r2SCAN+rVV10 with HSE06 band edges predicts that the V_Se defect in Tl2GeSe3 in P-1 (Wyckoff position 2i (0.24, 0.78, 0.08), at the chemical potential limit that most favours the defect) (remark: further charges may be stable; From another starting structure this defect rearranged the whole cell, so a lower form exists, its energies are upper limits, and its levels may be wrong) has an E_f(q = +2, EF = E_VBM) of 0.69 eV, an E_f(q = +1, EF = E_VBM) of 0.75 eV and an E_f(q = 0, EF = E_VBM) of 0.78 eV.
HSE06 gives AlSi3C3N in Pmn2_1 a cell volume per atom of 10.3 Å3/atom.
PBEsol gives NbWGeC3 in P3m1 a computed electronic band gap of 0.00 eV.
r2SCAN gives KCuZrSe3 in Cmcm a high-frequency dielectric constant ε∞ (r2SCAN) of 8.79.
r2SCAN gives La2MnIr2 in Immm a K0 of 98 GPa.
r2SCAN with spin–orbit coupling gives CaAu2SnSe4 in I222 a σ/τ at zero doping and T = 600 K of 1.2e-05 ×10¹⁸ per Ω m s and a σ/τ at zero doping and T = 900 K of 0.0016 ×10¹⁸ per Ω m s.
optB88-vdW gives the (100) Ag2CuInSe4 surface in I-42m (slab thickness = 3.6 Å) a surface electron affinity of 5.70 eV.
r2SCAN predicts that MgAl6Nb6O18 in R-3 has a formation enthalpy of -2.92 eV atom⁻¹.
r2SCAN gives Cs3Al11O18 in P-3m1 a K0 of 104 GPa.
r2SCAN predicts that BaCaAu2P2 in P-3m1 (remark: without LO-TO splitting) has a highest Γ-point phonon frequency of 212 cm-1.
r2SCAN predicts that Sc5HfIn6 in Immm has a DOS(EF) (with SOC) of 0.52 per eV per atom.
HSE06 gives AgInAl4Te8 in C2 a computed electronic band gap of 1.23 eV.
r2SCAN+U predicts that NiP2O6 in C2/c has a total magnetic moment per atom of 0.00 μB per atom.
r2SCAN gives MgZrNi2Sb2 in I-42d (absolute temperature 300 K) a lattice thermal conductivity of 8.3 W/(m·K), an isotope-pure lattice thermal conductivity (LTC) of 8.5 W/(m·K), a lattice thermal conductivity of a polycrystal with 100 nm grains of 5.1 W/(m·K), a lattice component of thermal diffusivity of 4.0 mm²/s, a CV of 2.07 MJ/(m³ K) and an anharmonic linewidth/frequency (heat-capacity-weighted, %) of 0.67.
PET-OMat-S (machine-learned potential) gives Sr3Ca3CoCu2Al3 in Cm (under 0.5 GPa) a lowest optical-branch frequency at the BZ center (negative for an imaginary mode) of 68.34 cm-1.
r2SCAN+rVV10 predicts that K6O2IBr in P4/mmm has an rms displacement of Br along c at 298 K of 0.175 Å and a root-mean-square displacement of bromine perpendicular to the c axis at 298 K of 0.181 Å.
HSE06 gives SrCaBi2O6 in R3 ((10-10) in-plane biaxial strain of -1.5%) a cell volume per atom of 15.0 Å3/atom.
r2SCAN gives Y5InSn2 in I4/mcm an absorption cross section per unit volume of a small sphere in water from 400 to 700 nm of 21 μm²/μm³ and an absorption cross section per unit volume of a small sphere in water from 700 to 1350 nm of 6.7 μm²/μm³.
r2SCAN predicts that La4Mg5Ge6 in Cmc21 has an ε2^inter(0.5 eV) of 14, an ε2^inter(0.75 eV) of 11, an ε2^inter(1 eV) of 11, an ε2^inter(1.25 eV) of 12, an ε2^inter(1.5 eV) of 15 and an ε2^inter(2 eV) of 23.
r2SCAN+U gives LiSr2PuO6 in P21/c an average QTAIM atomic volume of Li of 3.2 Å³, an average QTAIM atomic volume of Sr of 16.5 Å³, an average QTAIM atomic volume of Pu of 12.6 Å³ and an average QTAIM atomic volume of O of 14.4 Å³.
r2SCAN gives KNaGeF6 in Pnma a conduction-band density-of-states effective mass of 0.65 m₀, an effective conduction band density of states (300 K) of 1.3e+19 cm⁻³, an energy separation to the next conduction band of 1.00 eV, an effective mass of holes of 14 m₀, a valence-band density-of-states effective mass of 14 m₀ and a 300 K effective density of valence-band states NV of 1.3e+21 cm⁻³.
r2SCAN predicts that the neutral V_Ag defect in Mg3Pd2Ag3 in P-62m (24-atom supercell, elemental reference states) has a defect formation enthalpy ΔHf of 0.93 eV.
r2SCAN predicts that RhAu4Zn5 in P4/mmm has a product of resistivity and electron mean free path along the least favourable axis of 14.3 ×10⁻¹⁶ Ω m².
r2SCAN predicts that AsTeSe2 in P1 (remark: signs depend on the cell's orientation) has a second-order nonlinear coefficient d11 of 48.8 pm/V, a second-order nonlinear coefficient d12 of 44.3 pm/V, a second-order nonlinear coefficient d23 of -34.9 pm/V, a second-order nonlinear coefficient d14 of 13.6 pm/V, a second-order nonlinear coefficient d33 of -12.7 pm/V and a second-order nonlinear coefficient d31 of -10.5 pm/V.
r2SCAN+rVV10 with HSE06 band edges gives a film of zinc germanium nitride (100) on hexagonal gallium nitride (10-10) a ΔEv (film relative to the substrate) of -0.0840 eV and a ΔEc (film relative to the substrate) of -0.0191 eV. As measured, the interface of GaN with ZnGeN2 has a valence band offset of 1.55 eV (ZnGeN2's edge is the higher, film, average of Zn 3d and Ge 3d results, XPS).
r2SCAN gives LuCo3B2 in P6/mmm a total magnetic moment per atom of 0.05 μB per atom.
r2SCAN+rVV10 shifted to the HSE06 gap gives CsPuSnSe3 in P2_1/m a long-wavelength limit of the optical refractive index n∞ of 2.50, an optical dielectric constant of 6.26, a refractive index at a wavelength of 589 nm of 2.76, a Δn (long-wavelength limit) of 0.417, a refractive-index anisotropy at 589 nm of 0.726 and a photon energy at which the direct absorption coefficient reaches 1 μm⁻¹ of 1.81 eV.
r2SCAN+rVV10 gives Rb3UNp3S8 in R-3m a uranium site moment of 2.06 Bohr magnetons and a neptunium site moment of 3.61 Bohr magnetons.
r2SCAN+U and HSE06 gives ZnCoF5 in C2/c a largest ωLO among the polar modes of 707 cm-1.
r2SCAN predicts that Ti3VC2 in R-3m (on the lattice of Ti3TaC2) has a bulk resistivity at room temperature of 57.0 micro-ohm cm.
r2SCAN gives YRh2PtB in P4/mmm a highest lattice vibrational frequency of 725 cm-1, an average phonon frequency of 217 cm-1, a ΘD from the first moment of the phonon DOS of 415 K, a largest phonon DOS gap of 183 cm-1, a zero-point energy of 40.3 meV/atom and a specific isochoric heat capacity cv at T = 298 K of 0.220 J/g·K.
HSE06 predicts that Cs2SrPbCl6 in Fm-3m has a computed minimum direct band gap of 5.27 eV, a computed band gap including spin-orbit coupling of 4.52 eV and a computed SOC-corrected minimum direct gap of 4.52 eV.